Calculated properties

Compound  Symmetry  Method  Plasma frequency [eV]  rms Fermi velocity ⟨v_F²⟩^(1/2) [×10⁵ m/s]  ρλ [×10⁻¹⁶ Ω m²]  min. plasma freq. [eV]  Plasma frequency along the direction where it is highest [eV]  Best-axis ρλ [×10⁻¹⁶ Ω m²]
La3RuSi2  Pnma  DFT (r2SCAN)  1.73  2.09  37.3  0.97  2.55  18.1
Na3Cd3OsO8  R-3m  DFT (r2SCAN)  1.14  1.41  57.1  0.42  1.36  40.6